formula; functional; unrelaxed work of adhesion [J/m2]; interface distance d [Å]; WF of the contact [eV]; VL shift on addition of the two-dimensional layer [eV]
monolayer GaSe on a Nb2CS2 electrode; r2SCAN+rVV10; 0.267; 3.377; 5.793; -0.291
monolayer WSSe (Se side down) on a NiSi2(110) electrode; r2SCAN+rVV10; 0.353; 3.42; 5.03; 0.452
monolayer α-In2Se3 (tetrahedral In down) on Cd(0001); r2SCAN+rVV10; 0.360; 3.33; 3.90; 1.52
monolayer MoSe2 on an Ir(111) electrode; r2SCAN+rVV10; 1.224; 2.461; 5.604; -0.927